RPA, on RPBE's structures run on δ-HfN, (100) slab, sites: 1 finished: E_ads(H) from the RPA = -0.51 eV
r2SCAN+rVV10 run on triclinic CoZnAg2S3 in #1 (remark: the magnetic order is undecided) finished: total magnetic moment per atom = 0.1 μ_B/atom
r²SCAN run on ZnCo2In in P4/mmm finished: lowest optical phonon frequency at Γ (imaginary shown as negative) = 91.29 cm⁻¹
r²SCAN run on orthorhombic In2AuNa in #63, (010) slab, Na-terminated, with 2 In beneath finished: change in distance of the outermost Na atoms from the slab midplane on relaxation = 0.01 Å